Calculations on hexagonal TiLa3As5 in P63/mcm, no. 193 with r²SCAN with spin–orbit coupling (remark: The undoped crystal's own electrons and holes change the coefficient by 10 μV/K or more up to 10²¹ per cm³ at 300 K, up to 10²¹ at 600 K and up to 10²¹ at 900 K, and the second set's often at heavier doping and lower temperature too. Those values hang on the overlap, and on giving electrons and holes the same relaxation time. r2SCAN can close a real gap. HSE06 gives these bands no gap) yield a ratio of electrical conductivity to relaxation time at 300 K without doping of 200 ×10¹⁸ per Ω m s, a ratio of electrical conductivity to relaxation time at 600 K without doping of 200 ×10¹⁸ per Ω m s and a ratio of electrical conductivity to relaxation time at 900 K without doping of 200 ×10¹⁸ per Ω m s.

Calculations on AgIn5Te8 in P-42m with HSE06 with spin–orbit coupling yield a ratio of electrical conductivity to relaxation time at 600 K without doping of 0.00042 ×10¹⁸ per Ω m s and a ratio of electrical conductivity to relaxation time at 900 K without doping of 0.018 ×10¹⁸ per Ω m s.